First-principles data

| Compound | Symmetry | Functional | Hole effective mass mh* harmonically averaged over directions [m0] |
|---|---|---|---|
| orthorhombic AuSbS3 | Cmc2_1, no. 36 | r2SCAN+D3(BJ) | 1.522 |